Simulation summary

Nb3Se5Cl7 (space group P21/m, no. 11), geometry optimized at the r²SCAN+rVV10 level | hybrid DFT (HSE06) | calculated band gap Eg 1.99 eV; vs measured: band gap 1.49 eV (monoclinic, 300 K)
CaY3Pt8 (space group P3m1) | DFT (r2SCAN) | mean imaginary dielectric constant ε₂ due to interband transitions at wavelengths of 800 to 2500 nm 45
KNa2P3O9 (space group P-1), K vacancy | r2SCAN with HSE06 band edges (remark: further charges may be stable) | free-to-bound emission linewidth at 300 K (electron capture in charge state 0) 0.87 eV
TiNb2Se (space group P4/nmm, no. 129), (001)-oriented surface | DFT (r2SCAN) | work function φ 4.31 eV
fcc Au (100)/orthorhombic Na2PtO2 (011), lattice match 4 | r2SCAN+rVV10 | minimum distance across the interface d_min 2.72 Å | interface dipole potential step ΔV 2.88 eV
TeOF2 (space group Pca21, no. 29) | r2SCAN+rVV10 | electron occupation of the 2p subshell per fluorine atom 5.6 | centre of gravity of the occupied F 2p states with respect to the top of the valence band -3.55 eV
tetragonal TaTe4 (110)/bcc W (100), lattice match 4 | r2SCAN+rVV10 | work of separation per unit area 2.80 J m-2 | minimum distance across the interface d_min 2.70 Å | interfacial contact potential -0.420 eV
LiAcUO5 (space group C2/c) | r2SCAN shifted to the HSE06 gap | RI (long-wavelength limit) 1.98 | ε_inf 3.91 | refractive index at a wavelength of 589 nm 2.02 | birefringence in the long-wavelength limit 0.130 | birefringence (λ = 589 nm) 0.135 | Abbe coefficient 31
YScO3 (yttrium scandate) (space group Ibca, no. 73), substitutional fluorine on the oxygen site, Wyckoff site 16f, x = 0.11, y = 0.15, z = 0.87 | hybrid DFT (HSE06) | luminescence band width at 300 K for capture of a hole by the defect with charge 0 0.69 eV
Ni6IrZn3 (space group P21/m, no. 11) | DFT (r2SCAN) | modulus of the Ir atomic spin moment with SO coupling 0.32 Bohr magnetons
ScInSe2 (space group R3m, no. 160), scandium self-interstitial | r2SCAN+rVV10 with HSE06 band edges (remark: further charges may be stable) | (+/0) charge transition level above the VBM 0.39 eV | (+/0) charge transition level below the CBM 0.00 eV
Sc2ON (space group C2/c, no. 15) | DFT (r2SCAN) | ε″ (interband, 0.5 eV) 18 | ε″ (interband, 0.75 eV) 14 | ε″ (interband, 1 eV) 4.5 | ε″ (interband, 1.25 eV) 2.0 | ε″ (interband, 1.5 eV) 1.2 | ε″ (interband, 2 eV) 0.74
Ti21N23 (space group P4/mmm, no. 123) | DFT (r2SCAN) | weighted surface energy γ̄ (Wulff shape) 0.89 J m-2 | surface area fraction of the dominant form on the equilibrium crystal shape 57 % | flatness of the equilibrium crystal shape 2.7 | particle elongation (Gibbs–Wulff construction) 1 | Wulff crystal sphericity 0.72 | formation energy ΔEf for a 5 nm crystallite -1.746 eV atom⁻¹
ZnWN2 (space group P63/mmc, no. 194), absolute temperature 600 K | DFT (r2SCAN) | a-axis lattice thermal conductivity 9.0 W/(m K) | κ_lat (b axis) 9.0 W/(m K) | κ_lat (c axis) 3.4 W/(m K)
Ba3BeZr6Cl18 (space group R-3c, no. 167) | hybrid DFT (HSE06) | calculated minimum direct energy gap 1.71 eV | bandgap calculated with spin–orbit coupling (SOC) 1.69 eV
Li2AgPtCl8 (space group P-1) | hybrid DFT (HSE06) | max. abs. magnetic moment per Ag atom (within atomic spheres) 0.38 Bohr magnetons | max. abs. magnetic moment per Cl atom (within atomic spheres) 0.11 Bohr magnetons
Sc3Ru2PdIn3 (space group P-62m, no. 189) | DFT (r2SCAN) | atomic volume 18.9 Å³/atom
Ir4Ag2B3 (space group Amm2, no. 38) | DFT (r2SCAN) (remark: metallic, and in good metals electrons carry most of the heat) | K/G 2.55 | P-wave velocity VP 4.74 km s⁻¹ | transverse speed of sound 2.41 km s⁻¹ | mean sound speed 2.70 km s⁻¹ | Debye characteristic temperature 346 K | lower limit of lattice thermal conductivity 0.99 W/(m K)
WNi14Ga (space group P4/mmm, no. 123) | r2SCAN with spin–orbit coupling | magnetic polarization J (spin only) 0.40 T
InAl3P4 (space group P-43m, no. 215) | DFT (r2SCAN) | most intense Raman peak 351 1/cm | % of total integrated Raman intensity in the dominant peak 48 | scattering efficiency of the most intense Raman band 770 ×10⁻⁹ per cm per sr | Raman efficiency summed over all modes 1600 ×10⁻⁹ per cm per sr | average electronic contribution to the dielectric constant 7.85
BiInSe3 (space group R3m, no. 160) | HSE06 with spin–orbit coupling | equilibrium electron-hole pair density of the undoped crystal at 300 K 3.2e+13 cm^-3 | equilibrium electron-hole pair density of the undoped crystal at 600 K 4.1e+16 cm^-3 | equilibrium electron-hole pair density of the undoped crystal at 900 K 6.6e+17 cm^-3
GdYBr3 (space group C2/m, no. 12) | r2SCAN+rVV10 | energy separation to the next valence band of the same spin 0.00 eV
cubic Si (100)/pyrite-type RuSe2 (100) | r2SCAN+rVV10 | work of separation per unit area 1.94 J m-2 | minimum distance across the interface d_min 2.30 Å | interface dipole potential step ΔV 0.29 eV
W5Mo6Al (space group Immm, no. 71) | DFT (r2SCAN) | volume-normalised absorption cross-section of a small spherical particle in water over 400–700 nm 9.8 μm²/μm³ | volume-normalised absorption cross-section of a small spherical particle in water over 700–1350 nm 3.8 μm²/μm³